Calculated properties

DFT (r2SCAN) run on EuIrIn4 [#63] finished: Fermi-level density of states = 0.50 per eV per atom
DFT (r2SCAN) run on TiV3Ga2 [C2/m] finished: Fermi-level density of states = 0.49 per eV per atom
DFT (r2SCAN) run on Ag7Au2In2 [#12] finished: Fermi-level density of states = 0.29 per eV per atom
DFT (r2SCAN) run on HfCoSi3 [#65] finished: Fermi-level density of states = 0.26 per eV per atom
r2SCAN+rVV10 run on ordered Y2BiSb0.5As0.5 [#10] finished: Fermi-level density of states = 0.12 per eV per atom
r2SCAN+rVV10 run on InCrTe2 [#166] finished: Fermi-level density of states = 0.61 per eV per atom
DFT (r2SCAN) run on ZrNiIn [#51] finished: Fermi-level density of states = 0.37 per eV per atom
r2SCAN+rVV10 run on NaPbIn2I6 [#146] finished: Fermi-level density of states = 0.33 per eV per atom
DFT (r2SCAN) run on VWB3 [#63] finished: Fermi-level density of states = 0.36 per eV per atom
DFT (r2SCAN) run on Ag3Zn2Al6 [#166] finished: Fermi-level density of states = 0.31 per eV per atom
DFT (r2SCAN) run on BaSr3Zn [#12] finished: Fermi-level density of states = 0.72 per eV per atom
DFT (r2SCAN) run on Ti2Mn3Si4 [#64] finished: Fermi-level density of states = 0.51 per eV per atom